RbNaHfS$_{3}$ (space group C2/c, #15) by r2SCAN+rVV10 -> formation energy -1.69 eV per atom
BaGeO$_{2}$ (space group P$\bar{1}$, #2) by DFT (r2SCAN) -> formation energy -2.30 eV per atom
K$_{4}$ZnBi$_{2}$ (space group R$\bar{3}$m, #166) by HSE06+D3 -> formation energy -0.39 eV per atom
BaBe$_{2}$CoF$_{8}$ (space group C2/m, #12) by r2SCAN+U -> formation energy -3.41 eV per atom
AgCSO$_{3}$F$_{3}$ (space group R$\bar{3}$, #148) by r2SCAN+rVV10 -> formation energy -1.35 eV per atom
Ba$_{3}$Sr$_{3}$Ga$_{4}$ (space group Amm2, #38) by DFT (r2SCAN) -> formation energy -0.35 eV per atom
Mn3Pt12Sn (space group P4/mmm) by DFT (r2SCAN) -> formation energy -0.48 eV per atom
CsScSn$_{2}$F$_{8}$ (space group P$\bar{1}$, #2) by DFT (r2SCAN) -> formation energy -3.11 eV per atom
LiPdF4 (space group P21/c) by DFT (r2SCAN) -> formation energy -2.06 eV per atom
BaCrMoTe4 (space group Pmma) by DFT (r2SCAN) -> formation energy -0.72 eV per atom
Li$_{2}$PaI$_{6}$ (space group P$\bar{3}$1c, #163) by r2SCAN+rVV10 -> formation energy -1.26 eV per atom
MgNb$_{3}$Se$_{6}$ (space group P6$_{3}$22, #182) by DFT (r2SCAN) -> formation energy -1.14 eV per atom